Calculated properties

- a-La₂O₃, Cd-on-La substitution (Cd_La): HSE06 (remark: this method failed its lab check; a learned potential made the glass) CTL standard deviation across sites, (0/-1), relative to E_VBM 0.28 eV
- a-InGaZnO₄, Tl-on-Ga substitution (Tl_Ga): HSE06 (remark: this method failed its lab check; a learned potential made the glass) CTL standard deviation across sites, (+1/0), relative to E_VBM 0.23 eV
- amorphous HfO2, interstitial F: HSE06 (remark: this method failed its lab check; a learned potential made the glass) CTL standard deviation across sites, (0/-1), relative to E_VBM 0.13 eV
- amorphous Si3N4, Br on N's site: HSE06 (remark: this method failed its lab check in oxides; a learned potential made the glass; the carrier often lies away from the defect) CTL standard deviation across sites, (+2/+1), relative to E_VBM 0.54 eV
- amorphous Ta2O5, Sb on Ta's site: HSE06 (remark: this method failed its lab check; a learned potential made the glass) CTL standard deviation across sites, (+1/0), relative to E_VBM 0.28 eV, CTL standard deviation across sites, (0/-1), relative to E_VBM 0.36 eV, CTL standard deviation across sites, (-1/-2), relative to E_VBM 0.60 eV, CTL standard deviation across sites, (0/-2), relative to E_VBM 0.37 eV